formula, space group, theory, remark, result
CrCoNi6, Amm2, DFT (r2SCAN), -, magnetic moment 2.01 μB/formula unit
CsRb2PuBr6, P2_1/c, r2SCAN+U, -, net magnetic moment 5.0 μB per formula unit
H2B2P2O7, P2_12_12, DFT (r2SCAN), -, total magnetic moment 0.00 μB/formula unit
Co3Ni4Fe, P2/m, DFT (PBE), another spin order may be lower, net magnetisation per formula unit 10.31 Bohr magnetons
SbTe2IO12, P-1, r2SCAN+rVV10, -, magnetic moment 0.00 μB per formula unit
CrAl, Fd-3m, HISS, -, total spin moment 0.00 μB per formula unit
CoCu, P63/mmc, DFT (r2SCAN), another spin order may be lower, total spin moment 1.81 μB/formula unit
In3Se4, P-3m1, DFT (r2SCAN), -, magnetic moment per formula unit 0.00 μB
CdCoO2, Pmc2_1, DFT (PBEsol), another spin order may be lower, net magnetisation per formula unit 3.06 Bohr magnetons
K2InTiCl6, R-3, DFT (LDA), another spin order may be lower, magnetic moment 1.0 μB/formula unit
UCu2Si2, P4/nmm, DFT (r2SCAN), another spin order may be lower, magnetic moment 2.34 μB/formula unit
WSF4, I4mm, r2SCAN+D4, -, magnetic moment 0.00 μB/formula unit
Sc5Co4Sn, P4/mmm, HSE03, doubtful: it relaxed to a cell whose proportions differ from the given one's by over 8%, total spin moment 1.97 μB/formula unit
RbPbF3, R3c, DFT (r2SCAN), -, magnetic moment per formula unit 0.00 μB
CrNi6Ge, P4/mmm, MS0, another spin order may be lower, magnetic moment 5.14 μB per formula unit
KAlH4, C2/c, hybrid DFT (HSE06), -, magnetic moment 0.00 μB per formula unit
InCrBr2Cl, P4/mmm, r2SCAN+U+rVV10, -, net moment per formula unit 4.0 μB
Zn15Sn8GeSi8P32, P-4, r2SCANh, -, magnetic moment 0.00 μB/formula unit
NbFeSb half-Heusler, -, rVV10, -, magnetic moment per formula unit 0.00 μB
Ti3V5O16, Cm, r2SCAN+U, -, total magnetic moment 5.00 μB per formula unit
MnTaSe3, P21/m, r2SCAN+rVV10, doubtful: it relaxed to a cell whose proportions differ from the given one's by over 8%, magnetic moment 0.00 μB per formula unit
TiCoNi2, I4/mmm, DFT (r2SCAN), -, total magnetic moment per formula unit 1.57 μB
AgCd2InS4, Pmn2_1, HSE06+D3, -, net magnetisation per formula unit 0.00 Bohr magnetons
VNi4Ge, C2/m, DFT (r2SCAN), the magnetic order is undecided, total spin moment 0.00 μB per formula unit